Computed values

compound & space group & functional & abs. cross section per particle volume (small sphere in water, 400–700 nm) [μm²/μm³] & abs. cross section per particle volume (small sphere in water, 700–1350 nm) [μm²/μm³] \\
\hline
Y2Pt3AuGe4 & P-4m2 & DFT-r2SCAN & 19 & 7.0 \\
calcium yttrium scandium telluride Ca3YSc3Te8 & No. 166 & r²SCAN+rVV10 & 8.4 & 4.2 \\